Crystal & Space group & Theory & Result \\
\hline
La2Ti2O7 & Cmc21 & r2SCAN & pressure shift rate of the highest-frequency vibrational mode 0.4 cm-1/GPa; mode Grüneisen parameter of the highest-frequency phonon 0.06; bulk modulus (K) 133 GPa \\
ZnSnSbAs & I2$_{1}$2$_{1}$2$_{1}$ & r²SCAN+rVV10 & pressure shift rate of the highest-frequency vibrational mode 7.0 cm-1/GPa; mode Grüneisen parameter of the highest-frequency phonon 1.76; smallest Gruneisen parameter of phonon modes at 50 cm-1 and above -2.2; bulk modulus (K) 56 GPa \\
ordered InAs$_{0.5}$P$_{0.5}$ & I$\bar{4}$2d & r²SCAN+rVV10 & pressure shift rate of the highest-frequency vibrational mode 6.9 cm-1/GPa; mode Grüneisen parameter of the highest-frequency phonon 1.40; smallest Gruneisen parameter of phonon modes at 50 cm-1 and above -1.9; bulk modulus (K) 65 GPa \\
Cs$_{3}$FeS$_{3}$ & Cmce & r²SCAN+rVV10 & pressure shift rate of the highest-frequency vibrational mode 10.1 cm-1/GPa; mode Grüneisen parameter of the highest-frequency phonon 0.58; smallest Gruneisen parameter of phonon modes at 50 cm-1 and above 0.1; bulk modulus (K) 21 GPa \\
EuPtGe$_{3}$ & I4mm & r2SCAN & pressure shift rate of the highest-frequency vibrational mode 4.5 cm-1/GPa; mode Grüneisen parameter of the highest-frequency phonon 1.81; smallest Gruneisen parameter of phonon modes at 50 cm-1 and above 0.9; bulk modulus (K) 95 GPa \\
SrSnF$_{6}$ & Fm$\bar{3}$m & r2SCAN & pressure shift rate of the highest-frequency vibrational mode 13.1 cm-1/GPa; mode Grüneisen parameter of the highest-frequency phonon 1.10; smallest Gruneisen parameter of phonon modes at 50 cm-1 and above -1.6; bulk modulus (K) 52 GPa \\
monoclinic double perovskite Sr$_{2}$InNbO$_{6}$ & - & r2SCAN & pressure shift rate of the highest-frequency vibrational mode 6.1 cm-1/GPa; mode Grüneisen parameter of the highest-frequency phonon 1.22; smallest Gruneisen parameter of phonon modes at 50 cm-1 and above 0.4; bulk modulus (K) 159 GPa \\
Ba$_{4}$Nb$_{2}$O$_{9}$ & P6$_{3}$/m & r2SCAN & pressure shift rate of the highest-frequency vibrational mode 7.2 cm-1/GPa; mode Grüneisen parameter of the highest-frequency phonon 0.73; smallest Gruneisen parameter of phonon modes at 50 cm-1 and above -2.5; bulk modulus (K) 80 GPa \\